Calculated properties

With r2SCAN+SOC, we obtain for valence-band holes in cubic Ca2RuH6 (space group Fm-3m, No. 225) (remark: The holes are so heavy that they may hop rather than move in bands, which the calculation assumes) a (PF/τ)_max (300 K) of 7.6 ×10¹⁰ W/(m K² s), a (PF/τ)_max (600 K) of 7.0 ×10¹⁰ W/(m K² s) and a (PF/τ)_max (900 K) of 8.3 ×10¹⁰ W/(m K² s).

With r²SCAN, we obtain for TiP2 (space group I4/mcm) a partial DOS of Ti 3d states at EF per eV and Ti atom of 0.31 and a partial DOS of P 3p states at EF per eV and P atom of 0.075.

With r2SCAN+rVV10, we obtain for cubic LaB6 (111) with a rhombohedral Mo3Te4 (10-11) overlayer, fit 2 a work of interfacial separation of 0.772 J/m^2, a minimum distance across the interface d_min of 2.26 Å and a contact potential difference Φ(Mo3Te4) − Φ(LaB6) of 1.14 eV.

With HSE, we obtain for the Se_P-V_P associate in zinc blende InP (space group F-43m, No. 216) (remark: the host may rearrange around Se_P–v_P(0)) a (2+/0) charge transition level above the VBM of 0.81 eV and a (2+/0) charge transition level below the CBM of 0.54 eV.

Calculations on half-Heusler ScNiSb (space group F-43m) (at 600 K) with r²SCAN yield a κ_lat of 6.8 W m⁻¹ K⁻¹, a lattice thermal conductivity without isotope scattering of 6.9 W m⁻¹ K⁻¹, a κL at 100 nm grain size of 5.0 W m⁻¹ K⁻¹, a lattice thermal diffusivity of 3.1 mm²/s, a heat capacity at constant volume (Cv) of 2.18 MJ/(m³ K) and an anharmonic linewidth/frequency (heat-capacity-weighted, %) of 1.1.

Calculations on rhombohedral ZnIn2SnO6 (space group R3, No. 146) with MACE-MPA-0 (machine-learned potential) yield a formation energy per atom of -1.69 eV atom⁻¹.

With HSE, we obtain for SnGe7 (space group Pmm2) a formation energy per atom of 0.03 eV atom⁻¹.

Calculations on monoclinic TiRhPt4 (space group C2/m, No. 12) with r²SCAN yield a calculated bandgap energy of 0.00 eV.

With HSE, we obtain for rhombohedral HgZnSSe (space group R3m, No. 160) a calculated bandgap energy of 1.21 eV.

Calculations on CaCr2Se4 (space group P2/m) with r²SCAN yield a band gap pressure coefficient of 37.9 meV/GPa, a calculated ∂Eg/∂(ln V) of -2.05 eV, a calculated direct band gap deformation potential ∂Eg,dir/∂ln V of -1.90 eV, a normalized volume derivative of the magnetic moment, (V/M)(dM/dV) of 0.36 and a bulk modulus of 54.1 GPa.

With HSE06+SOC, we obtain for holes in LaTiGe3 (space group P63/mmc) a thermoelectric power at 900 K and a carrier density of 1e+18 cm⁻³ of -16 μV K⁻¹, a thermoelectric power at 900 K and a carrier density of 1e+19 cm⁻³ of -16 μV K⁻¹, a thermoelectric power at 900 K and a carrier density of 1e+20 cm⁻³ of -15 μV K⁻¹ and a thermoelectric power at 900 K and a carrier density of 1e+21 cm⁻³ of -8 μV K⁻¹.

With r²SCAN, we obtain for tetragonal Sr5Zn2Sn (space group I4/mcm, No. 140) a modulus of rigidity of 12.6 GPa, a Young modulus of 32.3 GPa, a Poisson's coefficient ν of 0.29, a mass density of 3.95 g/cm^3, a bulk modulus of 25.4 GPa and a Ranganathan–Ostoja-Starzewski anisotropy index of 1.2.

With PBE0, we obtain for the V_In-H_i associate in monoclinic InGaZnO4 (space group P2/m, No. 10) (compositionally ordered alloy) (remark: v_In–H_i(+2) can rearrange into a lower defect; the host may rearrange around v_In–H_i(+2); the host may rearrange around v_In–H_i(+1)) a (2+/+) charge transition level above the VBM of 0.54 eV.

With HSE, we obtain for orthorhombic AlInGa4P2As4 (space group C222, No. 21) a mean nearest-neighbour (NN) distance of aluminum for a coordination number of 4 of 2.448 Å.

Calculations on rhombohedral LiSbN2 (space group R-3m, No. 166) with HSE yield a calculated bandgap energy of 3.31 eV.

With r²SCAN, we obtain for tetragonal FeAl (space group P4/mmm, No. 123) a root-mean-square displacement of iron along the c axis at 298 K of 0.094 Å, a u_rms of Fe perpendicular to c at 298 K of 0.085 Å, a root-mean-square displacement of aluminum along the c axis at 298 K of 0.066 Å and a u_rms of Al perpendicular to c at 298 K of 0.095 Å.